1. calcium gallium oxide (CaGa4O7) (Pmn2_1, No. 31): r²SCAN C11 82.4 GPa, C12 1.4 GPa, C13 7.4 GPa, C22 41.1 GPa, C23 -7.7 GPa, C33 70.4 GPa
2. calcium gold germanide (Ca2Au6Ge3) (P-62m, No. 189): r²SCAN formation energy from the elements -0.45 eV per atom
3. ScNi2Au (P4/mmm): r²SCAN Bader volume averaged over Sc sites 9.6 Å³, Bader volume averaged over Ni sites 13.4 Å³, Bader volume averaged over Au sites 20.0 Å³
4. palladium zinc arsenide (Pd5ZnAs) (P4/mmm, No. 123): PET-OMat-S (machine-learned potential) formation energy from the elements -0.42 eV per atom
5. intermetallic CaMgCu (P4/nmm, No. 129), (100) surface plane, film 12.7 angstroms in thickness: GGA-PBEsol density of electronic states g(E) within roughly 0.2 eV on either side of the Fermi level 0.613 states/eV per atom
6. Ge7 S3 Se1 Te3 (P1, No. 1), aluminum atom occupying a germanium lattice site (AlGe) (next to 1 S and 2 Se), sublattice concentration 1/14: GGA-PBEsol cell parameter a 3.954 Å, unit-cell parameter b 4.183 Å, cell length c 19.72 Å, average nearest-neighbor distance at the 3-coordinate dopant site 2.414 Å, relative change in volume per atom -0.078 %
7. Mn2Fe5AlB2 (P4/mbm): r²SCAN magnetic moment 0.30 μB/atom
8. zircon-type HfSiO4, complex formed by an aluminum atom occupying a silicon lattice site and an aluminum atom occupying a silicon lattice site (AlSi–AlSi): PBE0 E_b for (Al_Si–Al_Si) (q = 0) formed from Al_Si (q = 0) + Al_Si (q = 0) (positive if bound) 0.85 eV, E_b for (Al_Si–Al_Si) (q = -2) formed from Al_Si (q = -1) + Al_Si (q = -1) (positive if bound) -0.25 eV
9. barium nickel tin nitride (Ba2Ni2Sn2N) (C2/m, No. 12): r²SCAN C46 4.6 GPa
10. At2 Br5 Ca2 Cs3 (I4/mmm, No. 139): r2SCAN+rVV10 cesium 5p occupation number per atom 6.0, normalized first moment of the occupied Cs 5p projected density of states about the VBM -7.19 eV, astatine 6p occupation number per atom 5.7, normalized first moment of the occupied At 6p projected density of states about the VBM -0.41 eV, bromine 4p occupation number per atom 5.8, normalized first moment of the occupied Br 4p projected density of states about the VBM -1.91 eV
11. ordered Hf0.75Zr0.25S2 (R-3m, No. 166): HSE06 + SOC electrical conductivity per relaxation time σ/τ of the undoped material at 900 K 0.00048 ×10¹⁸ per Ω m s
12. bismuth zirconium titanium oxide (Bi2ZrTiO7) (P4_1, No. 76): HSEsol calculated minimum direct band gap 3.98 eV, bandgap calculated with spin–orbit coupling (SOC) 3.51 eV, ρ 7.55 g/cc, energy above the convex hull of competing phases 45 meV atom⁻¹
13. Na3 P1 Se4 (P-42_1c, No. 114): r2SCAN+rVV10 mean atomic volume 23.8 A^3/atom
14. Ge2 Mg2 N1 P3 (C2, No. 5): PET-OMAD-S (machine-learned potential) mean atomic volume 18.8 A^3/atom
15. Sc3RuCu2 (P4/mmm): r²SCAN modulus of the copper nuclear quadrupole coupling e²Qq/h 4.64 MHz, max. NQR freq. (Cu) 2.32 MHz
16. lanthanum gold fluoride (LaAu2F8) (I422, No. 97), (001) surface plane, terminated by a half-occupied layer of Au over 4 F: r²SCAN outward shift δz of outer Au atoms with respect to mid-slab -1.19 Å
17. niobium palladium arsenide (Nb5Pd4As4) (I4/m, No. 87): GGA-PBEsol TCR at 300 K 0.36 % per K, specific electrical resistance at 77 K 15 micro-ohm cm, lowest 8 nm nanowire resistivity among the three axes at 300 K 110 micro-ohm cm, current-weighted carrier mean free path ℓ (300 K) 3.0 nm, Drude relaxation time at 300 K 9.0 fs, electronic contribution to the thermal conductivity at 300 K (Wiedemann–Franz law) 8.3 W/mK
18. F5 O1 Rb2 V1 (I4mm, No. 107): r²SCAN in-plane electron effective mass m*_ab 16 m_e
19. lithium titanium nitride (LiTi2N3) (Cmcm, No. 63): r²SCAN ρ 3.60 g/cc, energy above the convex hull of competing phases 43 meV atom⁻¹, cohesion energy 5.79 eV per atom
20. Cu2 Mg1 S1 Si1 Te3 (Cm, No. 8), temperature: 300 K: r2SCAN+rVV10 lattice component of thermal conductivity (κ_l) 4.7 W/mK, k_L (no isotope scattering) 4.7 W/mK, lattice thermal conductivity κ_L for 100 nm grains 2.3 W/mK, lattice heat diffusivity 3.0 mm²/s, volumetric heat capacity at constant volume 1.54 MJ/(m³ K), anharmonic linewidth/frequency (heat-capacity-weighted, %) 2.0
21. C12H24Ba2Cl2N4NiO18 (P-1, No. 2): r2SCAN+U+rVV10 hole effective mass parallel to the layers 13 m_e, effective hole mass for density of states calculations 7.9 m_e, hole effective density of states (Nv) at 300 K 5.6e+20 cm⁻³, ΔE to next VB (same spin) 0.41 eV, energy separation between the spin-up and spin-down valence-band maxima 0.48 eV
22. B4 Cu4 Se7 Te1 (P1, No. 1), (10-1) surface plane: r²SCAN (remark: perhaps lowered by a distortion) surface energy 0.37 J/m2
23. B2 O6 Ti1 Yb2 (C2/m, No. 12): r2SCAN+U conduction-band density-of-states effective mass 1.2 m_e, N_C (300 K) 3.3e+19 cm⁻³, spacing of the two lowest conduction bands in the spin channel of the CBM 0.52 eV, effective hole mass for density of states calculations 44 m_e, hole effective density of states (Nv) at 300 K 7.2e+21 cm⁻³, ΔE to next VB (same spin) 0.00 eV
24. zinc iron vanadium oxide (ZnFeVO4) (C2/m, No. 12): r2SCAN+U net magnetization 0.47 T